formula & symmetry & method & result \\
\hline
orthorhombic K$_2$MoOCl$_5$ (potassium pentachlorooxomolybdate(V)) & Pnma, No. 62 & r²SCAN+U+rVV10 & largest spin moment within a sphere 0.42 μB; best other order less best altermagnet -1.4 meV per magnetic atom \\
monoclinic Ag$_2$MnCr$_2$S$_6$ & C2/m, No. 12 & r2SCAN & largest spin moment within a sphere 3.11 μB \\
CeNi2As2 & P4/nmm & r2SCAN & largest spin moment within a sphere 0.87 μB \\
Na2AgPtO4 & P2/m & r2SCAN & largest spin moment within a sphere 0.36 μB \\
Fr2NbBr5Cl & I4mm & r²SCAN+rVV10 & largest spin moment within a sphere 0.62 μB \\
tetragonal RuPd$_2$Pt$_9$ & P4/mmm, No. 123 & r2SCAN & largest spin moment within a sphere 1.77 μB \\
monoclinic MnNi$_3$Cu$_4$ & C2/m, No. 12 & r2SCAN & largest spin moment within a sphere 3.59 μB \\
monoclinic ScMg$_2$ & C2/m, No. 12 & r2SCAN & largest spin moment within a sphere 0.40 μB \\